r2SCAN+rVV10 run on MnSe5 in P2/m, monoclinic finished: largest spin moment within a sphere = 3.12 μB
DFT (r2SCAN) run on La2Fe4Sb5 in Cm, monoclinic finished: largest spin moment within a sphere = 2.88 μB
DFT (r2SCAN) run on LiCuNp2O2Te2 in P-4m2, tetragonal finished: largest spin moment within a sphere = 3.35 μB
r2SCAN+U run on cubic Mn-I boracite (Mn3B7O13I) finished: largest spin moment within a sphere = 4.21 μB, mean spin splitting in the top 1 eV of filled states = 0.002 eV, mean spin splitting in the bottom 1 eV of empty states = 0.002 eV, best other order less best altermagnet = 4.8 meV per magnetic atom
r2SCAN+rVV10 run on C12H10MnN2O6 in C2/c finished: largest spin moment within a sphere = 4.14 μB
r2SCAN+U run on BaCoRuO6 in P312, trigonal finished: largest spin moment within a sphere = 0.58 μB
r2SCAN+rVV10 run on Gd2H2Br3Cl in P3m1 finished: largest spin moment within a sphere = 6.85 μB
DFT (r2SCAN) run on V2RuIr in Cmcm, orthorhombic finished: largest spin moment within a sphere = 0.73 μB, best other order less best altermagnet = -28 meV per magnetic atom
DFT (r2SCAN) run on Ca2Co6P5 in I4/mmm, tetragonal finished: largest spin moment within a sphere = 0.61 μB
DFT (r2SCAN) run on Mn2FeN2 in I4/mmm, tetragonal finished: largest spin moment within a sphere = 3.37 μB
r2SCAN+U run on MgCrP2O7 in C2 finished: largest spin moment within a sphere = 3.21 μB
r2SCAN+U+rVV10 run on In2CrTiF8 in P-1, triclinic finished: largest spin moment within a sphere = 2.41 μB
r2SCAN+U run on Sr2FeTiO6 in Fm-3m, cubic finished: largest spin moment within a sphere = 3.55 μB
DFT (r2SCAN) run on ZrCo5P2 in Immm finished: largest spin moment within a sphere = 0.70 μB
r2SCAN+rVV10 run on TlCuUSe4 in P21/m, monoclinic finished: largest spin moment within a sphere = 1.70 μB
DFT (r2SCAN) run on La3Co2Zn4 in C2/m finished: largest spin moment within a sphere = 1.57 μB
r2SCAN+rVV10 run on K3Ba2NpSe6 in C2/m, monoclinic finished: largest spin moment within a sphere = 2.66 μB
DFT (r2SCAN) run on K2VTe3O12 in R-3m, rhombohedral finished: largest spin moment within a sphere = 0.73 μB
r2SCAN+rVV10 run on PaTe2I2 in C2/m, monoclinic finished: largest spin moment within a sphere = 0.94 μB
r2SCAN+U run on γ-Na2UF6 finished: largest spin moment within a sphere = 1.67 μB
r2SCAN+U run on CaMnSiO4 in Cmcm, orthorhombic finished: largest spin moment within a sphere = 4.07 μB
r2SCAN+rVV10 run on Rb2Ag2PuSe4 in C2/m finished: largest spin moment within a sphere = 4.33 μB
r2SCAN+U+rVV10 run on Tl2MnGeBr6 in R-3 finished: largest spin moment within a sphere = 4.51 μB
DFT (r2SCAN) run on α-silver(II) fluoride finished: largest spin moment within a sphere = 0.48 μB, mean spin splitting in the top 1 eV of filled states = 0.030 eV, mean spin splitting in the bottom 1 eV of empty states = 0.015 eV; vs lab value: ordered moment = 0.66 μB (orthorhombic, for Ag, 4.2 K)
DFT (r2SCAN) run on MnPt4CuGa2 in P4/mmm, tetragonal finished: largest spin moment within a sphere = 3.97 μB
r2SCAN+U run on Ca2TaWO6 in R3, rhombohedral finished: largest spin moment within a sphere = 1.41 μB
r2SCAN+rVV10 run on K3Tl3AgBr8 in C2/m, monoclinic finished: largest spin moment within a sphere = 0.32 μB
DFT (r2SCAN) run on Hf2MnAl3 in R-3m, rhombohedral finished: largest spin moment within a sphere = 3.25 μB
r2SCAN+U run on Ba2LaCu3O6 in P4/mmm, tetragonal finished: largest spin moment within a sphere = 0.59 μB
DFT (r2SCAN) run on KNaEuTaO5 in P4/nmm, tetragonal finished: largest spin moment within a sphere = 6.03 μB
r2SCAN+U run on Cu2MnO4 in I41/amd, tetragonal finished: largest spin moment within a sphere = 3.75 μB
r2SCAN+U run on RbCrF4 in C2/c, monoclinic finished: largest spin moment within a sphere = 2.37 μB, mean spin splitting in the top 1 eV of filled states = 0.003 eV, mean spin splitting in the bottom 1 eV of empty states = 0.005 eV, best other order less best altermagnet = 0.1 meV per magnetic atom